DFT results

ordered Mg0.5Zn0.5O (P3m1) | PET-OMat-S (machine-learned potential) | volume of the conventional unit cell (4 atoms) 49.24 Å³
H3BOF4 (P-1) | PET-OMAD-S+D3(BJ) (machine-learned potential) | volume of the conventional unit cell 171.2 Å³ | number of atoms in the cell 18
CaAuAs (P6_3mc) | DFT (LDA) | volume of the conventional unit cell 125.3 Å³ | number of atoms in the cell 6
Rh3Pb2Se2 (R-3m) | MACE-MPA-0 (machine-learned potential) | volume of the conventional unit cell (hexagonal axes, 21 atoms) 433.2 Å³
Sc3YIn2Al3N9 (P31m) | PET-OMAD-S (machine-learned potential) | volume of the conventional unit cell 194.9 Å³ | number of formula units Z 1
LaAu (Cmcm) | vdW-DF2 | volume of the conventional unit cell 241.9 Å³ | number of atoms in the cell 8
BaBeF4 (I4_1/a) | DFT (r2SCAN) | volume of the conventional unit cell 335.5 Å³ | number of atoms in the cell 24
WMoCr (I4mm) | DFT (r2SCAN) | volume of the conventional unit cell (Z = 2) 86.58 Å³ | volume per atom 14.43 Å³
NbVPt2 (P4/mmm) | hybrid DFT (HSE06) | volume of the conventional unit cell (Z = 1) 59.74 Å³
Heusler MgNi2In (Fm-3m) | DFT (r2SCAN) | volume of the conventional unit cell (16 atoms) 228.6 Å³
TiCu2Ni3 (Imm2) | DFT (LDA) | volume of the conventional unit cell (Z = 2) 135.9 Å³
SnPb5Si2 (Amm2) | hybrid DFT (HSE06) | volume of the conventional unit cell (16 atoms) 553.3 Å³
Sr2CaNAs (P4/mmm) | PET-OMat-S (machine-learned potential) | volume of the conventional unit cell (Z = 1) 125.9 Å³
AlGeP (Imm2) | hybrid DFT (HSE06) | volume of the conventional unit cell 257.4 Å³ | number of atoms in the cell 12
RuFeCTe (Pmn2_1) | DFT (PBEsol) (remark: not the ground state) | volume of the conventional unit cell 117.3 Å³ | number of atoms in the cell 8
Li2Fe(HPO4)(PO4) (P2_1) | r²SCAN+U | volume of the conventional unit cell (Z = 2) 280.8 Å³ | volume per atom 10.03 Å³